First-principles data

formula; symmetry; theory; remark; result
Sc₄TeSe; P2₁/m; r2SCAN; -; total magnetic moment 1.68 μB per formula unit
Nb₂₀Co₃Pt₆Al; Pm; r2SCAN; the magnetic order is undecided; magnetic moment 3.59 μB/formula unit
V₂NiH₆; Immm; r2SCAN; -; total spin moment per formula unit 0.00 μB
TlFeTiS₃; P-1; r2SCAN; -; total magnetic moment 0.00 μB per formula unit
CuBeGaSe₃; Cm; HSE06; -; total magnetic moment 0.00 μB/formula unit
Ac₂Ge₂O₇; P-1; r2SCAN; -; magnetic moment per formula unit 0.00 μB
Ti3Nb2Mo; P3m1; r2SCAN; the magnetic order is undecided; net moment 0.33 μB per formula unit
NaFeHfO₄; Pmc2₁; r2SCAN; -; net moment 0.00 μB/formula unit
EuAgTeF; P4/nmm; HSE06; another spin order may be lower; net magnetic moment 7.0 μB/formula unit
β-FeB; -; PBE; -; magnetic moment 1.13 μB per formula unit
MgZn2-type HfMn₂; -; r²SCAN+rVV10; in its own antiferromagnetic order; magnetic moment per formula unit 0.00 μB
Pb₅V₄SnO₁₅; Cm; r2SCAN; -; magnetic moment 0.00 μB per formula unit
EuBi₂; I4₁/amd; r2SCAN; -; magnetic moment 0.00 μB/formula unit
TiNbO₄; R-3m; LDA; another spin order may be lower; magnetic moment per formula unit 0.90 μB
CuGaGe; F-43m; r2SCAN; -; magnetic moment 0.00 μB/formula unit
Ba₂LuCuO₄; P4/mmm; r2SCAN; -; total spin moment per formula unit 0.00 μB
Ni₅Cu; P4/mmm; r2SCAN; -; net magnetic moment per formula unit 3.55 μB
PrPt₅; P6/mmm; PBE; 4f moments left out; magnetic moment per formula unit 0.00 μB
NiZnO₂; Cm; PBE; -; total spin moment per formula unit 0.00 μB
Pb₃Se₄; C2; r²SCAN+rVV10; -; magnetic moment 0.00 μB per formula unit
Y₂Te₃; Fddd; r²SCAN+D4; -; magnetic moment 0.00 μB per formula unit
Pb₃NiN₂O; P4/mmm; LDA; -; net magnetic moment per formula unit 0.00 μB
Pb₂ZrRuO₆; Fm-3m; HSE06; another spin order may be lower; net magnetic moment 2.0 μB/formula unit
Nb₂PdSn₂; Imma; r2SCAN; -; magnetic moment 0.00 μB/formula unit
SrCaAl₄Te₈; P422; r²SCAN+rVV10; -; magnetic moment 0.00 μB/formula unit
Ag₄PtSe₃; C2/m; r²SCAN+rVV10; -; total spin moment 0.00 μB/formula unit
Hf₃P; I-4; r2SCAN; -; magnetic moment 0.00 μB/formula unit
Sc₂C; P-3m1; r2SCAN; -; net magnetic moment per formula unit 0.00 μB
Zr3Nb2Sb3; P63/mcm; r2SCAN; -; net magnetic moment 0.00 μB/formula unit
PtCo3SiS2; R-3m; RPBE; another spin order may be lower; magnetic moment per formula unit 2.41 μB
Pd₇Ni₅; C2/m; SOGGA; -; total spin moment 6.08 μB/formula unit
FeP₂O₇; P2₁; r²SCAN+U; -; total magnetic moment per formula unit 0.00 μB